First-principles data

Formula  Symmetry  Method  Magnetic moment [μB per atom]
GaMn2Zn  P4/mmm  revTPSS  1.3